{"compound": "monolayer SnS on CuZn(110)", "method": "r2SCAN+rVV10", "unrelaxed interfacial cleavage energy [J m-2]": 0.816, "interface distance d [angstrom]": 2.642, "WF of the contact [eV]": 4.840, "vacuum level shift on adding the 2D layer [eV]": -0.613}
{"compound": "ZrSiTe–monolayer WSe2 interface", "method": "r2SCAN+rVV10", "unrelaxed interfacial cleavage energy [J m-2]": 0.292, "interface distance d [angstrom]": 3.586, "WF of the contact [eV]": 4.910, "vacuum level shift on adding the 2D layer [eV]": -0.002}
{"compound": "AuIn2(111)–monolayer WSe2 interface", "method": "r2SCAN+rVV10", "unrelaxed interfacial cleavage energy [J m-2]": 0.394, "interface distance d [angstrom]": 3.002, "WF of the contact [eV]": 4.205, "vacuum level shift on adding the 2D layer [eV]": 0.056}
{"compound": "Au(111)–monolayer PdS2 interface", "method": "r2SCAN+rVV10", "unrelaxed interfacial cleavage energy [J m-2]": 0.665, "interface distance d [angstrom]": 2.64, "WF of the contact [eV]": 5.36, "vacuum level shift on adding the 2D layer [eV]": -0.718}
{"compound": "Nb2CS2–monolayer α-In2Se3 (octahedral In down) interface", "method": "r2SCAN+rVV10", "unrelaxed interfacial cleavage energy [J m-2]": 0.264, "interface distance d [angstrom]": 3.30, "WF of the contact [eV]": 5.90, "vacuum level shift on adding the 2D layer [eV]": -1.49}
{"compound": "Rh(110)–monolayer PtSe2 interface", "method": "r2SCAN+rVV10", "unrelaxed interfacial cleavage energy [J m-2]": 1.91, "interface distance d [angstrom]": 2.13, "WF of the contact [eV]": 4.50, "vacuum level shift on adding the 2D layer [eV]": 0.531}
{"compound": "monolayer SnS2 on HfTe2", "method": "r2SCAN+rVV10", "unrelaxed interfacial cleavage energy [J m-2]": 0.220, "interface distance d [angstrom]": 3.54, "WF of the contact [eV]": 4.89, "vacuum level shift on adding the 2D layer [eV]": 0.315}
{"compound": "monolayer GaSe on Co(0001)", "method": "r2SCAN+rVV10", "unrelaxed interfacial cleavage energy [J m-2]": 0.803, "interface distance d [angstrom]": 2.378, "WF of the contact [eV]": 5.114, "vacuum level shift on adding the 2D layer [eV]": -1.068}
{"compound": "Cr(110)–monolayer α-In2Se3 (tetrahedral In down) interface", "method": "r2SCAN+rVV10", "remark": "the sheet didn't stay whole", "unrelaxed interfacial cleavage energy [J m-2]": 5.482, "interface distance d [angstrom]": 1.859, "WF of the contact [eV]": 5.013, "vacuum level shift on adding the 2D layer [eV]": 0.491}
{"compound": "monolayer WSSe (Se side down) on Ir(110)", "method": "r2SCAN+rVV10", "unrelaxed interfacial cleavage energy [J m-2]": 1.697, "interface distance d [angstrom]": 2.318, "WF of the contact [eV]": 4.847}
{"compound": "monolayer PtS2 on Bi(01-12)", "method": "r2SCAN+rVV10", "unrelaxed interfacial cleavage energy [J m-2]": 0.380, "WF of the contact [eV]": 4.199}
{"compound": "IrO2(110)–monolayer GaS interface", "method": "r2SCAN+rVV10", "unrelaxed interfacial cleavage energy [J m-2]": 0.403, "interface distance d [angstrom]": 2.29, "WF of the contact [eV]": 5.98, "vacuum level shift on adding the 2D layer [eV]": -0.351}
{"compound": "monolayer SnS on Au(110)", "method": "r2SCAN+rVV10", "unrelaxed interfacial cleavage energy [J m-2]": 1.09, "interface distance d [angstrom]": 2.45, "WF of the contact [eV]": 5.04, "vacuum level shift on adding the 2D layer [eV]": -0.929}
{"compound": "Au(111)–monolayer MoTe2 interface", "method": "r2SCAN+rVV10", "unrelaxed interfacial cleavage energy [J m-2]": 0.784, "interface distance d [angstrom]": 2.84, "WF of the contact [eV]": 5.15, "vacuum level shift on adding the 2D layer [eV]": -0.856}
{"compound": "Nb2CS2–monolayer BiOI interface", "method": "r2SCAN+rVV10", "unrelaxed interfacial cleavage energy [J m-2]": 0.262, "WF of the contact [eV]": 5.79, "vacuum level shift on adding the 2D layer [eV]": -0.144}
{"compound": "monolayer ZrSe3 on Rh(100)", "method": "r2SCAN+rVV10", "remark": "the sheet didn't stay whole", "unrelaxed interfacial cleavage energy [J m-2]": 2.32, "interface distance d [angstrom]": 2.26, "WF of the contact [eV]": 5.19, "vacuum level shift on adding the 2D layer [eV]": -0.279}
{"compound": "monolayer SnSe on Ti3C2Cl2", "method": "r2SCAN+rVV10", "unrelaxed interfacial cleavage energy [J m-2]": 0.275, "interface distance d [angstrom]": 3.368, "WF of the contact [eV]": 4.519, "vacuum level shift on adding the 2D layer [eV]": 0.004}
{"compound": "Ir(111)–monolayer BiOI interface", "method": "r2SCAN+rVV10", "unrelaxed interfacial cleavage energy [J m-2]": 0.541, "interface distance d [angstrom]": 2.83, "WF of the contact [eV]": 5.63, "vacuum level shift on adding the 2D layer [eV]": -1.14}
{"compound": "Co(0001)–monolayer α-In2Se3 (tetrahedral In down) interface", "method": "r2SCAN+rVV10", "remark": "the sheet didn't stay whole", "unrelaxed interfacial cleavage energy [J m-2]": 2.124, "interface distance d [angstrom]": 2.092, "WF of the contact [eV]": 5.129, "vacuum level shift on adding the 2D layer [eV]": 0.133}
{"compound": "Ru(0001)–monolayer α-In2Se3 (octahedral In down) interface", "method": "r2SCAN+rVV10", "remark": "the sheet didn't stay whole", "unrelaxed interfacial cleavage energy [J m-2]": 2.07, "interface distance d [angstrom]": 2.22, "WF of the contact [eV]": 5.17, "vacuum level shift on adding the 2D layer [eV]": -1.09}
{"compound": "Mo(111)–monolayer ZrS3 interface", "method": "r2SCAN+rVV10", "remark": "the sheet didn't stay whole", "unrelaxed interfacial cleavage energy [J m-2]": 5.253, "interface distance d [angstrom]": 1.471, "WF of the contact [eV]": 4.078, "vacuum level shift on adding the 2D layer [eV]": 0.616}
{"compound": "Ag(100)–monolayer PtS2 interface", "method": "r2SCAN+rVV10", "unrelaxed interfacial cleavage energy [J m-2]": 0.882, "interface distance d [angstrom]": 2.43, "WF of the contact [eV]": 4.34, "vacuum level shift on adding the 2D layer [eV]": 0.706}
{"compound": "Rh(111)–monolayer Bi2Te3 interface", "method": "r2SCAN+rVV10", "remark": "the sheet didn't stay whole", "unrelaxed interfacial cleavage energy [J m-2]": 1.80, "interface distance d [angstrom]": 2.22, "WF of the contact [eV]": 5.26, "vacuum level shift on adding the 2D layer [eV]": -0.703}
{"compound": "Mo(110)–monolayer GaTe interface", "method": "r2SCAN+rVV10", "unrelaxed interfacial cleavage energy [J m-2]": 1.36, "interface distance d [angstrom]": 2.55, "WF of the contact [eV]": 4.62, "vacuum level shift on adding the 2D layer [eV]": -0.412}